TlAsF$_{6}$ in No. 148; r²SCAN+rVV10; maximum acousto-optic figure of merit M$_{2}$ for longitudinal waves 19.69 10⁻¹⁵ s³/kg; Brillouin figure (n⁷p²/ρv)_max 168.4 10⁻⁹ m² s/kg; pressure coefficient of the mean refractive index 20.27 10⁻³ per GPa
Sr$_{3}$As$_{4}$ in No. 43; r²SCAN+rVV10; maximum acousto-optic figure of merit M$_{2}$ for longitudinal waves 37.59 10⁻¹⁵ s³/kg; Brillouin figure (n⁷p²/ρv)_max 2191 10⁻⁹ m² s/kg; pressure coefficient of the mean refractive index 23.87 10⁻³ per GPa; max. stress optical coefficient (SOC) 24.12 per TPa
MgPo in No. 216; r²SCAN+rVV10; maximum acousto-optic figure of merit M$_{2}$ for longitudinal waves 2.54 10⁻¹⁵ s³/kg; Brillouin figure (n⁷p²/ρv)_max 6.6 10⁻⁹ m² s/kg; max. stress optical coefficient (SOC) 19.3 per TPa
α-Sr3(PO4)2 in R-3m; r2SCAN meta-GGA; maximum acousto-optic figure of merit M$_{2}$ for longitudinal waves 0.55 10⁻¹⁵ s³/kg; Brillouin figure (n⁷p²/ρv)_max 28.2 10⁻⁹ m² s/kg; pressure coefficient of the mean refractive index 3.29 10⁻³ per GPa; max. stress optical coefficient (SOC) 0.84 per TPa